| Crystal | Space group | System | Functional | Remark | Result |
|---|---|---|---|---|---|
| La3Pd2Ge4 | C2/m, monoclinic | - | DFT (r2SCAN) | - | formation energy -1.01 eV atom⁻¹ |
| Mn3Sn2Se2 | R-3m | - | DFT (r2SCAN) | - | elastic constant C11 72.8 GPa; elastic constant C12 19.7 GPa; elastic constant C13 32.5 GPa; elastic constant C33 116 GPa; elastic constant C44 30.3 GPa; elastic constant C14 -2.0 GPa |
| Sc11Ag4In9 | Cmmm | - | DFT (r2SCAN) | - | electronic density of states at the Fermi level N(EF) 0.58 per eV per atom |
| NaGa3Te5 | R32, rhombohedral | - | r2SCAN+rVV10 shifted to the HSE06 gap | - | ordinary index no at 589 nm (E ⊥ c) 3.33; index of refraction along c at a wavelength of 589 nm 3.34 |
| C16H11ClOSe | P-1, triclinic | - | r2SCAN+rVV10 | - | avg. Bader charge (C) -0.04 e; avg. Bader charge (H) 0.07 e; avg. Bader charge (O) -1.07 e; avg. Bader charge (Se) 1.29 e; avg. Bader charge (Cl) -0.26 e |
| CsCaSbBr6 | P312 | - | MS-PBEl | - | calculated minimum direct band gap 3.308 eV |
| TiPt3Au2 | Cmmm, orthorhombic | - | BEEF-vdW | - | mean density of states in a window of roughly ±0.2 eV centred on EF 0.507 states/eV per atom |
| FeScIrO6 | P-31c | at 600 K | r2SCAN+U | - | 50% thermal conductivity accumulation frequency at 100 nm grain size 73 cm-1; 90% thermal conductivity accumulation frequency at 100 nm grain size 296 cm-1 |
| ordered AlSb0.25As0.75 | P-43m, cubic | - | r2SCAN+rVV10 | - | directionally averaged linear thermal expansion coefficient αL at 1000 K 5.5 10⁻⁶/K; directionally averaged linear thermal expansion coefficient αL at 1300 K 5.6 10⁻⁶/K |
| CdCl2(0001) [R-3m]/GaN(111)A [F-43m] interface | - | - | r2SCAN+rVV10 | - | W_sep 0.814 J/m^2; minimum interfacial distance 2.09 angstrom; potential step due to the interface dipole -0.743 eV |
| AgZn2GaO4 | I-42m, tetragonal | - | r2SCAN+SOC | The undoped crystal's own electrons and holes change the coefficient by 10 μV/K or more up to 10¹⁹ per cm³ at 600 K and up to 10²⁰ at 900 K, and the second set's often at heavier doping and lower temperature too. Those values, of which some even have their sign reversed, hang on the gap, and on giving electrons and holes the same relaxation time. r2SCAN usually makes a gap too narrow. HSE06 gives these bands a gap of 1.60 eV | intrinsic electrical conductivity divided by the relaxation time at room temperature 0.0010 ×10¹⁸ per Ω m s; intrinsic electrical conductivity divided by the relaxation time at 600 K 0.20 ×10¹⁸ per Ω m s; intrinsic electrical conductivity divided by the relaxation time at 900 K 1.3 ×10¹⁸ per Ω m s |
| FeCo4 | C2/m, monoclinic | - | DFT (r2SCAN) | - | elastic constant C11 394 GPa; elastic constant C12 119 GPa; elastic constant C13 96.9 GPa; elastic constant C22 376 GPa; elastic constant C23 110 GPa; elastic constant C33 403 GPa |
| Zr4C3O | Cmmm, orthorhombic | (010) face, top layer Zr2C2, then Zr2CO | DFT (r2SCAN) | - | electron work function 3.24 eV |
| orthorhombic LaYO3 | Pnma | H substituting for O (4-fold site), 1 in 24 | DFT-PBEsol | - | net spin magnetisation per cell 1 μB; max. atomic spin moment ms 0.081 μB |
| Ni2MnSnO6 | R3, rhombohedral | at 300 K | r2SCAN+U | - | cubic anharmonic force as a percentage of the harmonic force at classical thermal displacements 14; percent 4-phonon contribution to τ⁻¹ of heat-carrying phonons 2; coherence contribution to lattice thermal conductivity in percent 1 |
| TbZn(110) [Pm-3m]/MoTe2(001) [P21/m] interface | - | - | r2SCAN+rVV10 | - | W_sep 1.38 J/m^2; minimum interfacial distance 2.73 angstrom; Φ(TbZn) − Φ(MoTe2) -1.15 eV |